Computed values

compound	symmetry	case	theory	remark	result
BeGeN<sub>2</sub>	Pna2<sub>1</sub>, orthorhombic	Cr<sub>Ge</sub>, reservoirs: phases into which the host would decompose	r2SCAN with HSE06 band edges	-	defect formation energy ΔH<sub>D</sub>,q (q = 0, E<sub>F</sub> = E<sub>V</sub>) 1.13 eV; defect formation energy ΔH<sub>D</sub>,q (q = -1, E<sub>F</sub> = E<sub>V</sub>) 4.55 eV; defect formation energy ΔH<sub>D</sub>,q (q = -2, E<sub>F</sub> = E<sub>V</sub>) 8.99 eV; defect formation energy ΔH<sub>D</sub>,q (q = -3, E<sub>F</sub> = E<sub>V</sub>) 14.35 eV
SrTi0.25Hf0.75O3/Ba0.5Sr0.5Zr0.75Sn0.25O3 heterostructure on SrTi0.25Hf0.75O3(001)	-	-	a dielectric-dependent hybrid + spin-orbit coupling	-	VBO (SrTi0.25Hf0.75O3 − Ba0.5Sr0.5Zr0.75Sn0.25O3) 0.279 eV; theoretical energy gap of SrTi0.25Hf0.75O3 4.86 eV; theoretical energy gap of Ba<sub>0.5</sub>Sr<sub>0.5</sub>Zr<sub>0.75</sub>Sn<sub>0.25</sub>O<sub>3</sub> 6.15 eV
CaCo<sub>2</sub>O<sub>6</sub> (calcium cobalt oxide)	P-31m, trigonal	+2.25% axial strain in the [11-20] direction	r2SCAN+rVV10	doubtful: the cells may differ in a second way, such as a distortion that only some of them made, so their differences needn't come from the stated change	density of states within about 0.2 eV of the Fermi energy 0.471 states/eV per atom
intermetallic Ti<sub>4</sub>ZnGa<sub>5</sub>	P4/m, tetragonal	-	DFT-r2SCAN	-	nearest-neighbour Ti–Ga distance 2.63 Å; smallest gallium–gallium separation d<sub>min</sub> 2.64 Å; nearest-neighbour Zn–Ga distance 2.70 Å
C10H22	P-1	-	r2SCAN+rVV10	-	bulk modulus 10 GPa
GdRh<sub>3</sub>C (gadolinium rhodium carbide)	Pm-3m, cubic	-	DFT-r2SCAN	-	bulk modulus 210 GPa
film of rhombohedral RbHoO<sub>2</sub> (10-14) on cubic K<sub>2</sub>Se (110)	-	-	r2SCAN+rVV10	-	work of separation W<sub>sep</sub> 0.402 J/m²; shortest nearest-neighbor distance across the interface 2.67 Å; interfacial dipole -0.0861 eV
CaCuScTe3	Pnma	-	r2SCAN+rVV10	-	nearest-neighbour Cu–Te distance 2.57 Å; nearest-neighbour Sc–Te distance 2.91 Å; nearest-neighbour Ca–Te distance 3.22 Å
ordered Mg<sub>0.125</sub>Zn<sub>0.875</sub>O	Cm, monoclinic	V<sub>Zn</sub>, Wyckoff site 2a, (x, y, z) = (0.09, 0, 0.67), atomic chemical potentials minimizing the defect formation energy	r2SCAN with HSE06 band edges	-	defect formation energy ΔH<sub>D</sub>,q (q = +2, E<sub>F</sub> = E<sub>V</sub>) 4.07 eV; defect formation energy ΔH<sub>D</sub>,q (q = +1, E<sub>F</sub> = E<sub>V</sub>) 4.39 eV; defect formation energy ΔH<sub>D</sub>,q (q = -1, E<sub>F</sub> = E<sub>V</sub>) 5.36 eV; defect formation energy ΔH<sub>D</sub>,q (q = -2, E<sub>F</sub> = E<sub>V</sub>) 6.92 eV
CsNpCl6	R-3m	-	r2SCAN+rVV10	-	total magnetic moment per atom 0.00 μB per atom
ZnGa<sub>2</sub>SiAs<sub>4</sub>	I-42m, tetragonal	Pm<sub>Zn</sub>	DFT-HSE06	4f levels left out	trap level E<sub>t</sub> − E<sub>v</sub> (+/0) 1.68 eV; donor ionization energy (+/0) 0.00 eV
HoNiO<sub>3</sub> perovskite	Pnma, orthorhombic	-	r2SCAN+U	-	orbital-resolved DOS at E<sub>F</sub> for Ho 5d (eV⁻¹ per Ho atom) 0.014; orbital-resolved DOS at E<sub>F</sub> for Ni 3d (eV⁻¹ per Ni atom) 0.18; orbital-resolved DOS at E<sub>F</sub> for O 2p (eV⁻¹ per O atom) 0.13
ZrSnO<sub>3</sub> (zirconium tin oxide)	R-3, rhombohedral	-	r2SCAN+rVV10	-	average atomic basin volume of zirconium from Bader analysis 10.1 Å³; average atomic basin volume of tin from Bader analysis 27.4 Å³; average atomic basin volume of oxygen from Bader analysis 15.7 Å³
ordered Cd<sub>0.25</sub>Zn<sub>0.75</sub>Se	Pmn2<sub>1</sub>, orthorhombic	-	phonons at Γ and the response to a field (r2SCAN)	-	ε<sub>s</sub> (AMSET input) 9.5; effective polar optical phonon energy ħω_po 29 meV
PtAlIrO6	P-31c	-	DFT-r2SCAN	-	absolute value of eQV_zz/h at the oxygen nucleus 7.03 MHz; highest nuclear quadrupole resonance frequency of oxygen 1.93 MHz
PbFCl-type TbOCl	-	-	DFT-r2SCAN	-	ω<sub>max</sub> 608 1/cm; maximum ω<sub>LO</sub>(Γ) 578 1/cm; mean phonon frequency 251 1/cm; Debye characteristic temperature from the first moment of the phonon spectrum 481 K; largest phonon band gap 113 1/cm; E<sub>ZPE</sub> 46.6 meV/atom
Rb5OIBr2	Immm	-	DFT-HSE06	-	theoretical band-gap energy 2.06 eV
ordered Hf<sub>0.5</sub>Zr<sub>0.5</sub>As<sub>0.5</sub>P<sub>0.5</sub>	P-6m2, hexagonal	Cl<sub>P</sub>, site fraction 1/8	DFT-HSE06	-	substitution energy E<sub>sub</sub> 2.48 eV
Ag2BiSnSe4	R3m	-	DFT-r2SCAN	-	reflectivity at 450 nm 55 %; reflectivity at 550 nm 52 %; reflectivity at 633 nm 53 %; reflectivity at 650 nm 53 %
TiNb<sub>2</sub>O<sub>6</sub> (titanium niobium oxide)	P4<sub>2</sub>/mnm, tetragonal	-	DFT-r2SCAN	-	V/N 11.4 Å³/atom
Bi<sub>2</sub>IrSe<sub>5</sub> (bismuth iridium selenide)	P-1, triclinic	-	r2SCAN+rVV10	-	formation enthalpy -0.37 eV per atom
CsAgPaSe<sub>3</sub> (cesium silver protactinium selenide)	Cmcm, orthorhombic	-	r2SCAN+rVV10	-	Pa spin moment magnitude (with SOC) 0.91 μ_B
Cd2Co3O8	P-1	-	r2SCAN+U shifted to the HSE06 gap	-	long-wavelength index of refraction 2.66; electronic dielectric constant 7.09; refractive index at 589 nm 3.02; Δn(λ → ∞) 0.292; birefringence at 589 nm 0.443; direct-transition absorption onset at α = 1 × 10⁴ cm⁻¹ 2.44 eV
intermetallic TaNiGa	F-43m, cubic	-	DFT (LDA)	doubtful: the gap is so narrow that the bands may be inverted	hole eff. mass (directional harmonic avg.) 0.173 m_e
intermetallic Zr<sub>3</sub>Ta<sub>2</sub>Ga<sub>3</sub>	P6<sub>3</sub>/mcm, hexagonal	-	DFT-r2SCAN	-	real part of the dielectric constant at a wavelength of 633 nm 4.4; imaginary relative permittivity (2nk) at 633 nm 27
MgNi<sub>2</sub>As<sub>2</sub> (magnesium nickel arsenide)	C2/m, monoclinic	-	DFT-r2SCAN	-	average QTAIM charge of Mg 1.63 e; average QTAIM charge of Ni -0.22 e; average QTAIM charge of As -0.60 e
NaBa<sub>4</sub>B<sub>10</sub>O<sub>18</sub>ClF<sub>2</sub>	P2<sub>1</sub>/c, monoclinic	-	DFT-r2SCAN	-	C46 10.4 GPa
SrB<sub>2</sub>Br<sub>8</sub>	C2/c, monoclinic	-	r2SCAN+rVV10	-	energy above the convex hull 28 meV/atom; cohesive energy of the solid 3.44 eV per atom; mass density 3.84 g/cm3
Li4CuCo5O12	C2/m	-	r2SCAN+U	-	electron effective mass along [100] 9.7 m_e; effective electron mass in the b direction 35 m_e
ordered Mg<sub>0.5</sub>Cd<sub>0.25</sub>Zn<sub>0.25</sub>Se	I-42m, tetragonal	(100) face, 11.8 Å thick	HISS	-	theoretical E<sub>g</sub>^dir 1.894 eV
ordered SrMg<sub>0.5</sub>Zn<sub>1.5</sub>	Imm2, orthorhombic	-	DFT-r2SCAN	-	CIE L* 87; redness (a*) -3; CIELAB b* 7; C*<sub>ab</sub> 8
KTlGeSe<sub>3</sub>	C2/m, monoclinic	-	r2SCAN+rVV10	-	splitting between the lowest and next conduction bands at the conduction band minimum 1.09 eV; smallest separation ΔE<sub>min</sub> to the next band for near-edge hole states 0.08 eV; lowest hole effective mass in any crystal direction 0.63 m_e; largest principal effective mass of holes 3.88 m_e; energy separation between the VBM and the opposite-spin valence band edge 0.00 eV; energy separation to the next band at the valence band maximum 0.35 eV